Calculated properties

## defect chalcopyrite ZnIn2Se4
r²SCAN+rVV10 results
elastic stiffness C11: 53.5 GPa
elastic stiffness C12: 32.8 GPa
elastic stiffness C13: 29.7 GPa
elastic stiffness C33: 54.8 GPa
elastic stiffness C44: 27.9 GPa
elastic stiffness C66: 31.9 GPa

## C9H14Br5Cu2N (P-1)
r²SCAN+rVV10 results
elastic stiffness C45: -1.0 GPa
elastic stiffness C46: -1.7 GPa
elastic stiffness C56: 2.2 GPa

## MgSi2 (R-3m)
r2SCAN results
elastic stiffness C11: 155 GPa
elastic stiffness C12: 44.2 GPa
elastic stiffness C13: 32.3 GPa
elastic stiffness C33: 114 GPa
elastic stiffness C44: 28.1 GPa
elastic stiffness C14: -3.1 GPa

## Y4GeSe2S (P2/m)
r2SCAN results
elastic stiffness C46: 21.4 GPa